* η-Ni2Ti4O, dilute limit of Sn doping: r2SCAN meta-GGA (remark: it replaces Ni) dissolution enthalpy under solute-saturated conditions 0.73 eV, solute misfit volume 9.6 Å³ per solute atom
* Ta4N5 [I4/m, no. 87], dilute limit of Si doping: r2SCAN meta-GGA (remark: it replaces Ta) dissolution enthalpy under solute-saturated conditions 2.76 eV, solute misfit volume -4.6 Å³ per solute atom